Calculated properties

With r2SCAN, we obtain for BaAgPdF6 (space group P1) a bulk modulus B_0 of 59 GPa.
Calculations on Cu at the Co position (CuCo) in Li2CoGeS4 (space group #7) (sublattice concentration 1/4) with PBEsol+DMFT yield a largest paramagnetic-state d-shell local moment at long times of 2.765 μ_B and a max. d-shell μ_inst of 2.817 μ_B.
Calculations on InPbI3 (space group #63) with AM05 (remark: without LO-TO splitting) yield a maximum zone-center phonon frequency (no LO-TO splitting) of 107 cm-1.
With PBEsol, we obtain for RbBrF2 (space group #166) a theoretical electronic band gap of 2.85 eV.
With HSEsol, we obtain for Ca2MoO5 (space group #5) (6 GPa) a lowest q = 0 optical phonon frequency ν_opt (minus sign if imaginary) of 163.5 cm-1.
With r2SCAN, we obtain for MnCuAu5 (space group #123) a 3d orbital population per Mn atom (occupied states) of 5.4, an occupied Mn 3d band center relative to the Fermi level of -3.74 eV, a 3d orbital population per Cu atom (occupied states) of 9.8, an occupied Cu 3d band center relative to the Fermi level of -2.85 eV, a 5d orbital population per Au atom (occupied states) of 9.7 and an occupied Au 5d band center relative to the Fermi level of -4.75 eV.
Calculations on TiNiRuRh (space group #47) with r2SCAN yield an interband ε_2 at 0.5 eV of 55, an interband ε_2 at 0.75 eV of 49, an interband ε_2 at 1 eV of 46, an interband ε_2 at 1.25 eV of 48, an interband ε_2 at 1.5 eV of 41 and an interband ε_2 at 2 eV of 44.
With r2SCAN+D3(BJ)+SOC, we obtain for RbZnGaBr6 (space group #149) an atomic volume of 32.4 Å³ per atom.
With r2SCAN with HSE06 band edges, we obtain for Fe at the Si position (FeSi) in beta-Si3N4 (in the growth environment that most promotes this defect) a formation energy E_f of the defect with charge +2 for a Fermi level at the top of the valence band of 3.08 eV, a formation energy E_f of the defect with charge +1 for a Fermi level at the top of the valence band of 2.94 eV, a formation energy E_f of the defect with charge 0 for a Fermi level at the top of the valence band of 3.43 eV, a formation energy E_f of the defect with charge -1 for a Fermi level at the top of the valence band of 4.67 eV, a formation energy E_f of the defect with charge -2 for a Fermi level at the top of the valence band of 8.70 eV and a formation energy E_f of the defect with charge -3 for a Fermi level at the top of the valence band of 14.87 eV.
Calculations on zinc-blende ZnSe (space group F-43m) (bands: hse06, direction: fastest, kelvin: 300, field: 100, length: 50, mass: 0.14, screening: 0.056) with ensemble Monte Carlo (on r2SCAN's valleys corrected by HSE06, with an input set by hand) (remark: with an input chosen by hand) yield a peak drift velocity v_p of electrons of 1.72 10⁷ cm/s, a field E at which electron v_d reaches 90% of v_max of 29 kV/cm, an electric field at peak electron drift velocity of 37 kV/cm, a drop in electron drift velocity from its peak to its value at twice the peak field of 33 %, an electron drift velocity at 100 kV/cm of 0.96 10⁷ cm/s and a mean electron energy ⟨E⟩ (F = 100 kV/cm) of 1.139 eV.
With r2SCAN, we obtain for Pt2InGe2 (space group C2/m) a Fermi-level DOS projected onto Pt 5d orbitals (per eV per Pt atom) of 0.18, a Fermi-level DOS projected onto In 5s orbitals (per eV per In atom) of 0.084, a Fermi-level DOS projected onto In 5p orbitals (per eV per In atom) of 0.22, a Fermi-level DOS projected onto Ge 4s orbitals (per eV per Ge atom) of 0.043 and a Fermi-level DOS projected onto Ge 4p orbitals (per eV per Ge atom) of 0.15.
Calculations on GdMo4C4 (space group I4/m) with r2SCAN yield an average Gd Bader charge of 1.70 e, an average Mo Bader charge of 1.13 e and an average C Bader charge of -1.56 e.
Calculations on ScRhAu2 (space group #139) with r2SCAN yield an atomic volume of 16.6 Å³ per atom.
With r2SCAN, we obtain for Ag3BiF8 (space group P2) a d(log moment)/d(log volume) of 0.03 and a bulk modulus of elasticity of 19.9 GPa.
Calculations on Sc5CS4 (space group #139) with r2SCAN yield a Fermi-level DOS projected onto Sc 3d orbitals (per eV per Sc atom) of 0.63, a Fermi-level DOS projected onto C 2p orbitals (per eV per C atom) of 0.071 and a Fermi-level DOS projected onto S 3p orbitals (per eV per S atom) of 0.055.
Calculations on Sr12RhPd6 (space group #148) with r2SCAN yield a density of electronic states at ε_F of 0.53 per eV per atom.